DFT results

[r2SCAN meta-GGA] CeNi5Si2 in Immm: formation energy relative to the convex hull = 59 meV per atom, cohesive energy per atom = 5.12 eV/atom, density of states at the Fermi level = 0.76 per eV per atom, band value of the electronic specific heat coefficient = 14.32 mJ/(mol K²), mass per unit volume = 7.54 g/cm3
[r2SCAN meta-GGA] Mg3IrSi3 in C2/m: formation energy relative to the convex hull = 48 meV per atom, cohesive energy per atom = 4.12 eV/atom, density of states at the Fermi level = 0.27 per eV per atom, band value of the electronic specific heat coefficient = 4.48 mJ/(mol K²), mass per unit volume = 4.78 g/cm3, formation energy per atom including spin-orbit coupling = -0.357 eV/atom